| Crystal | Space group | Case | Method | Remark | Result |
|---|---|---|---|---|---|
| Tl3In3GeBr8 | R-3m, rhombohedral | - | r²SCAN+rVV10 | - | energy above hull 139 meV/atom; cohesive energy 2.79 eV/atom; density 4.98 g/cm³; formation energy with spin-orbit coupling -0.686 eV/atom |
| AgSbSe2F6 | C2/c | (100) surface, ending in Se over F, from the bulk band edges | r2SCAN | - | surface electron affinity 4.0 eV |
| Mn2Al5 | C2/m, monoclinic | - | r2SCAN | - | shear modulus 69.4 GPa; Young's modulus 166 GPa; Poisson ratio 0.19; density 3.99 g/cm³; hydrostatic bulk modulus 89.6 GPa; universal anisotropy index 0.24 |
| a-ZrO2-TiO2-Ta2O5 (32.6 mol% TiO2 and 5.3 mol% Ta2O5, balance ZrO2) | - | - | r²SCAN with HSE06's shift | a learned potential made the glass | theoretical Tauc gap 4.469 eV; refractive index at 633 nm 2.226 |
| Y2InB2 | Cmmm | - | r2SCAN | - | elastic constant (C11) 243 GPa; elastic constant (C12) 42.4 GPa; elastic constant (C13) 25.4 GPa; elastic constant (C22) 102 GPa; elastic constant (C23) 60.5 GPa; elastic constant (C33) 153 GPa |
| Ta6NbRu2 | C2/m, monoclinic | - | r2SCAN | - | reflectance (450 nm) 58 %; reflectance (550 nm) 61 %; reflectance (633 nm) 61 %; reflectance (650 nm) 62 % |
| La(CN2)F | Cmcm, orthorhombic | - | r2SCAN | - | static permittivity 14 |
| hcp europium | P6_3/mmc, hexagonal | - | r2SCAN | - | electrons outside the atoms per formula unit 0.03 |
| Ca2Cu3AgGe4 | P-4m2, tetragonal | - | r2SCAN | - | bulk modulus 83 GPa |
| MgSiAsP | I2_12_12_1, orthorhombic | Al-on-Si substitution, growth conditions giving the lowest defect formation energy | r²SCAN with HSE06 band edges | - | formation energy with Fermi level in mid gap 0.60 eV |
| Mg2In6Sn | P-1, triclinic | - | r2SCAN | - | states at the Fermi level 0.40 per eV per atom |
| Sr5Cu2In | I4/mcm, tetragonal | - | r2SCAN | - | states at the Fermi level 0.61 per eV per atom |
| Ni3Pd4Cu | C2/m, monoclinic | - | r2SCAN | - | magnetisation 0.44 T; spin polarisation at Fermi level -64 % |
| Sc3In3ZrSe8 | R-3m, rhombohedral | T = 300 K | r²SCAN+rVV10 | - | median speed (heat carriers along the best direction) 1.5 km/s; median lifetime (heat carriers along the best direction) 1.9 ps |
| InTi5Se2S6 | C2/m | - | r2SCAN | - | shear modulus 39.9 GPa; Young's modulus 99.0 GPa; Poisson ratio 0.24; density 4.32 g/cm³; hydrostatic bulk modulus 62.7 GPa; universal anisotropy index 0.34 |
| Ti3Co2RuSi3 | Amm2 | - | WC | doubtful: the average over energy may be far from the value at the Fermi level itself, and can even change the other way | density of states within about 0.2 eV of the Fermi level 0.611 states/eV per atom |
| marinite Li2Co(SO4)2 | - | T = 600 K | r²SCAN+U | - | cubic forces at classical thermal displacements percent of harmonic 19; four phonon percent of heat carrying phonons scattering 30; tunnelling percent of conductivity 34 |
| Sn6PbSi3 | R3m, rhombohedral | - | PET-OMAD-S (machine-learned potential) | - | lowest optical phonon at the zone centre (negative if imaginary) 16.52 cm⁻¹ |
| Zr3TaN4 | R-3m, rhombohedral | - | r2SCAN | - | field gradient Vzz (Ta) -0.60 ×10²¹ V/m²; field gradient's asymmetry (Ta) 0.00; quadrupole coupling size (Ta) 46.2 MHz; highest NQR line (Ta) 9.90 MHz |
| tin diselenide monolayer/bismuth(0001) interface | - | - | r²SCAN+rVV10 with HSE06 band edges | this method failed a lab check: a barrier's change between two contacts, against spectra | electron barrier 0.104 eV; hole barrier 1.33 eV |
| K2Tl3Cl5 | C2/m, monoclinic | - | HSE06 | - | theoretical least direct gap 3.36 eV; theoretical band gap with spin-orbit coupling 3.16 eV; theoretical least direct gap with spin-orbit coupling 3.21 eV |
| Al2V2O7 | C2/c | at 300 K | r²SCAN+U | - | cubic forces at classical thermal displacements percent of harmonic 14; four phonon percent of heat carrying phonons scattering 10; tunnelling percent of conductivity 19 |
| Gd2Pd2Cd | P4/mbm | - | r2SCAN | - | shear modulus 29.4 GPa; Young's modulus 79.0 GPa; Poisson ratio 0.35; density 9.49 g/cm³; hydrostatic bulk modulus 85.2 GPa; universal anisotropy index 0.40 |
| MgNi4In8 | I4/mmm, tetragonal | - | r2SCAN | - | shear modulus 29.7 GPa; Young's modulus 80.2 GPa; Poisson ratio 0.35; density 8.14 g/cm³; hydrostatic bulk modulus 89.6 GPa; universal anisotropy index 0.28 |